## AuCs$_{3}$Ge$_{4}$ (space group Pmmn, orthorhombic)
MACE-MPA-0 (machine-learned potential) results
unit cell volume: 605.9 Å³
number of formula units Z: 2
volume per atom: 37.87 Å³

## Ba3Dy2P4S16 (space group Pbcn)
PBEsol results
unit cell volume: 2411 Å³
number of formula units Z: 4
volume per atom: 24.11 Å³

## Pb$_{2}$SeTe (space group Fd$\bar{3}$m, cubic)
HSE06 results
unit cell volume (64 atoms): 2038 Å³

## Br$_{6}$ScTi (space group R$\bar{3}$, rhombohedral)
r2SCAN results
unit cell volume (hexagonal axes, 24 atoms): 673.1 Å³
volume per atom: 28.05 Å³

## BiRh$_{2}$Y$_{5}$ (space group I4/mcm, tetragonal)
r2SCAN results
unit cell volume (Z = 4): 828.8 Å³
volume per atom: 25.90 Å³

## La12Ga20O47S (space group P1)
HSE06 results
unit cell volume: 1027 Å³
number of formula units Z: 1
volume per atom: 12.84 Å³

## Nb$_{4}$O$_{12}$Sr$_{3}$ (space group Pnma, orthorhombic)
r2SCAN results
unit cell volume (76 atoms): 1020 Å³
volume per atom: 13.42 Å³

## CdMg$_{2}$Te$_{6}$Zn$_{3}$ (space group P3m1, trigonal)
MACE-MPA-0 (machine-learned potential) results
unit cell volume (12 atoms): 391.0 Å³

## Heusler TmAu2In (space group Fm-3m)
r2SCAN results
unit cell volume: 335.7 Å³
number of formula units Z: 4

## STeTi (space group P3m1, trigonal)
rev-vdW-DF2 results
unit cell volume: 135.9 Å³
number of formula units Z: 2

## As$_{4}$Ga$_{3}$In (space group Amm2, orthorhombic)
LDA results
unit cell volume: 379.3 Å³
number of atoms in the cell: 16

## B$_{2}$GaN$_{2}$P (space group P3m1, trigonal)
HSE06+D3(BJ) results
unit cell volume (Z = 2): 124.9 Å³

## Cd$_{5}$Hg$_{2}$Te$_{7}$ (space group R3m, rhombohedral)
Stillinger-Weber (force field) results
unit cell volume (hexagonal axes, Z = 3): 1424 Å³

## Cu$_{2}$O$_{2}$Pb (space group C2/c, monoclinic)
r2SCAN results
unit cell volume (Z = 4): 301.4 Å³

## Cu$_{4}$LaPt (space group F$\bar{4}$3m, cubic)
PET-OMat-S (machine-learned potential) results
unit cell volume (24 atoms): 374.6 Å³
volume per atom: 15.61 Å³

## Rh2O3(II)-type indium sesquioxide
r2SCAN results
unit cell volume: 248.3 Å³
number of formula units Z: 4